| formula | space group | method | unit cell volume (20 atoms) [Å³] |
|---|---|---|---|
| Ca3WO6 | P2_1/c | PET-MAD-S 1.6 (machine-learned potential) | 256.6 |